Computed values

With r²SCAN+rVV10, we obtain for cubic lithium sulfide (111) deposited on cubic carbon(110) a minimum atom–atom distance between film and substrate of 2.30 angstrom. Calculations on Rh2VIn (Fm-3m) (double counting: fixed, bands: r2scan, kelvin: 600) with r²SCAN+DMFT at 600 K with a fixed double counting yield a magnetic-ion character at the poorer band edge in DMFT, set to 0 if gapless or if a wide band determines the gap of 0.00 %. Calculations on AgSc2Se (#63) with DFT-r2SCAN (remark: metallic, and in good metals electrons carry most of the heat) yield a B/G ratio of 2.19, a compressional wave velocity of 4.99 km/s, a transverse wave speed c_T of 2.66 km/s, an average sound velocity of 2.97 km/s, a Debye temperature θ_D of 323 K and a κ_L,min of 0.76 W/m·K. With r²SCAN+rVV10 with HSE06 band edges, we obtain for the H_i defect in barium ditelluride (#140) (remark: further charges may be stable) an ε(+/-) − E_v of 0.28 eV and an E_c − ε(+/-) of 0.84 eV. With DFT-r2SCAN, we obtain for Hg2CuSrF8 (#2) a NN Cu–F separation of 1.87 angstrom, a NN Hg–F separation of 2.25 angstrom and a NN Sr–F separation of 2.39 angstrom. Calculations on Al9GaMg2 (#123) with DFT-r2SCAN yield a real part of the dielectric function at 633 nm of -54 and an imaginary part of the dielectric constant at a wavelength of 633 nm of 37. Calculations on InAg2AsTe4 (#82) with r²SCAN+rVV10 (remark: elastically unstable) yield a single-crystal elastic constant C11 of 50.9 GPa, a single-crystal elastic constant C12 of 41.9 GPa, a single-crystal elastic constant C13 of 40.0 GPa, a single-crystal elastic constant C33 of 48.5 GPa, a single-crystal elastic constant C44 of -7.1 GPa and a single-crystal elastic constant C66 of 6.4 GPa. With r²SCAN shifted to the HSE06 gap, we obtain for barium iodate (#15) a zero-frequency electronic refractive index of 1.86, an ion-clamped dielectric constant of 3.47, a n(589 nm) of 1.90, a zero-frequency electronic birefringence Δn(0) of 0.127, a birefringence (λ = 589 nm) of 0.140 and an Abbe's number of 30. With r²SCAN+rVV10, we obtain for SnSc6Sb5 (#12) an EFG tensor eigenvalue V_zz for Sn of 0.99 ×10²¹ V/m² and a Sn-site field-gradient asymmetry parameter of 0.08. Calculations on AlRb3O3 (#14) with DFT-r2SCAN yield a modulus of rigidity (G) of 11 GPa and a modulus of elasticity in tension of 29 GPa. With PBE+D3, we obtain for beta-strontium cyanamide an enthalpy of formation of -0.9 eV per atom. Experimentally, SrCN2 (phase not stated) has a formation enthalpy of -72.5 kcal/mol (298 K). With rev-vdW-DF2, we obtain for 1T-PtS2 (P-3m1) (remark: doubtful: the gap is so narrow that the bands may be inverted) a reciprocal of the direction-averaged inverse hole effective mass of 0.609 mₑ. With rVV10, we obtain for LaFCl2 (#160) a highest Γ-point phonon frequency of the simulation cell of 359.2 cm^-1. With PET-OMat-S (machine-learned potential), we obtain for NbTa2HfC3 (#160) a lowest q = 0 optical phonon frequency ν_opt (minus sign if imaginary) of 69.22 cm^-1. With r²SCAN+rVV10, we obtain for a (100)-oriented surface of Sn5TeSe4 (#79) (Se termination above Sn) a calculated surface band gap of 0.45 eV. With DD-RSH-CAM with spin-orbit coupling, we obtain for NbTiYO6 (#14) a calculated VBM–CBM gap of 6.0 eV. With r²SCAN+rVV10, we obtain for zinc telluride (#181) an energy separation between the two highest valence bands of 0.39 eV. With DFT-r2SCAN, we obtain for PtMg3 (#185) a NN Mg–Pt separation of 2.66 angstrom. Calculations on In2BiS4 (#126) (absolute temperature 600 K) with r²SCAN+rVV10 yield a κ_lat (a axis) of 0.95 W/m·K, a κ_L along b of 0.95 W/m·K and a lattice thermal conductivity κ_l in the c direction of 1.5 W/m·K. With r²SCAN+SOC, we obtain for electrons in the conduction band of SnPdS (#29) (remark: The undoped crystal's own electrons and holes change the coefficient by 10 μV/K or more up to 10¹⁸ per cm³ at 300 K, up to 10¹⁹ at 600 K and up to 10²⁰ at 900 K, and the second set's often at heavier doping and lower temperature too. Those values hang on the gap, and on giving electrons and holes the same relaxation time. r2SCAN usually makes a gap too narrow. HSE06 gives these bands a gap of 0.33 eV) a thermoelectric power (TEP) at 300 K with doping of 1e+18 per cubic centimetre of -295 μV K⁻¹, a thermoelectric power (TEP) at 300 K with doping of 1e+19 per cubic centimetre of -222 μV K⁻¹, a thermoelectric power (TEP) at 300 K with doping of 1e+20 per cubic centimetre of -105 μV K⁻¹ and a thermoelectric power (TEP) at 300 K with doping of 1e+21 per cubic centimetre of -36 μV K⁻¹. Calculations on the As_Nb defect (8-fold site) in gamma-pentaniobium trisilicide (sublattice concentration 1/20) with DFT-HSE06 yield a ΔE_sub of 2.8 eV. With PBEsol+DMFT, we obtain for the Sr_Ba defect (site 2 of 2) in AlFe2Ba3O9 (#164) (sublattice concentration 1/9) a largest lasting magnetic moment of any d shell in the paramagnetic regime of 4.515 μB and a highest instantaneous on-site magnetic moment of the d electrons of 4.565 μB. With DFT-r2SCAN, we obtain for AlMn3Mg2S8 (#12) a density of electronic states at ε_F of 0.20 per eV per atom. Calculations on ruthenium tetroxide (#15) with HSE06+D3(BJ) yield a calculated VBM–CBM gap of 3.5 eV. Calculations on Sr2Sb2O2Te3 (#12) with r²SCAN+rVV10 yield an average Sr Bader charge of 1.56 e, an average Sb Bader charge of 1.08 e, an average O Bader charge of -1.38 e and an average Te Bader charge of -0.84 e. With DFT-r2SCAN, we obtain for Rh3YB2 (#191) a theoretical density of 8.86 g/cc, a formation energy with respect to competing phases of 1 meV/atom, a cohesive energy of 6.23 eV per atom and a density of states at the Fermi level of 0.36 per eV per atom. Calculations on the V_H^0 defect (site 2 of 2) in RhLi3H4 (#63) (periodic cell with 48 atoms) with DFT-PBEsol yield a net spin magnetic moment per cell of 1 μB. Calculations on Mg3Zn (#187) with HISS yield a calculated VBM–CBM gap of 0.0 eV. With DFT-r2SCAN, we obtain for Cu3PtLa2As4 (#115) an EFG tensor eigenvalue V_zz for La of 2.20 ×10²¹ V/m², a La-site field-gradient asymmetry parameter of 0.33, a modulus of the lanthanum nuclear quadrupole coupling e²Qq/h of 11.0 MHz and a highest ν_NQR(La) of 2.32 MHz. Calculations on orthorhombic black phosphorus with r²SCAN+rVV10 yield a compressive thermal stress along a per unit temperature rise in a fixed cell at 300 K of 1.3 MPa/K, a compressive thermal stress along b per unit temperature rise in a fixed cell at 300 K of 0.46 MPa/K and a thermal pressure coefficient along the c axis at 300 K of 0.61 MPa/K. Calculations on Sn2Zn4SeS3Cl8 (#6) with r²SCAN+rVV10 yield an enthalpy of formation of -1.1 eV per atom. Calculations on Ir2TaSc (#123) with DFT-r2SCAN yield an enthalpy of formation of -0.8 eV per atom.